| formula | space group | theory | result |
|---|---|---|---|
| AgIn5O8 | F-43m | r2SCAN | mean atoms-in-molecules (AIM) charge on Ag 0.63 e; mean atoms-in-molecules (AIM) charge on In 1.92 e; mean atoms-in-molecules (AIM) charge on O -1.28 e |
| CaMgHgF6 | P42nm | r2SCAN | mean atoms-in-molecules (AIM) charge on Ca 1.69 e; mean atoms-in-molecules (AIM) charge on Mg 1.80 e; mean atoms-in-molecules (AIM) charge on Hg 1.35 e; mean atoms-in-molecules (AIM) charge on F -0.81 e |